| formula | symmetry | functional | result |
|---|---|---|---|
| Th2N2Se | P-3m1 | r²SCAN | volume of the conventional unit cell (5 atoms) 101.7 Å³ |
| Hf3SeTe5 | P3m1 | r2SCAN+D3(BJ) | volume of the conventional unit cell 267.8 Å³; number of formula units Z 1; volume per atom 29.76 Å³ |